First-principles data

1. Dy2Co2Al (space group #71): r2SCAN total magnetic moment without the 4f contribution 0.00 μB per formula unit
2. TiTa2W2Mo4 (space group C2/m): r2SCAN number of 4d electrons per molybdenum atom in filled states 5.3, centre of gravity of the occupied Mo 4d states with respect to the Fermi energy -2.27 eV
3. tetragonal TiAl(101)/cubic NiAl(110): r2SCAN+rVV10 work per unit area to separate the interface into two free surfaces 3.28 J/m2, shortest distance across the interface 2.36 Å, interfacial contact potential -0.542 eV
4. BaLuCuS3 (space group Cmcm): r2SCAN number of 5p electrons per barium atom in filled states 6.0, centroid of the occupied Ba 5p PDOS (E_VBM = 0) -12.93 eV, number of 5d electrons per lutetium atom in filled states 2.0, number of 4f electrons per lutetium atom in filled states 14, centroid of the occupied Lu 4f PDOS (E_VBM = 0) -4.53 eV, number of 3d electrons per copper atom in filled states 9.7
5. MnFe3B8 (space group Pm): r2SCAN shear modulus of elasticity 236 GPa, Young's modulus 569 GPa
6. Na2InPuBr8 (space group #10): r2SCAN+U In–Br nearest-neighbor distance 2.63 Å, Pu–Br nearest-neighbor distance 2.82 Å, Na–Br nearest-neighbor distance 2.88 Å
7. ScCo6Ge4 (space group #187): r2SCAN calculated energy band gap 0.00 eV
8. AgTiO(AsO4) (space group C2/c), holes: r2SCAN + spin-orbit coupling (remark: The holes are so heavy that they may hop rather than move in bands, which the calculation assumes) thermoelectric power at 900 K and a carrier density of 1e+18 cm⁻³ 819 uV/K, thermoelectric power at 900 K and a carrier density of 1e+19 cm⁻³ 624 uV/K, thermoelectric power at 900 K and a carrier density of 1e+20 cm⁻³ 425 uV/K, thermoelectric power at 900 K and a carrier density of 1e+21 cm⁻³ 225 uV/K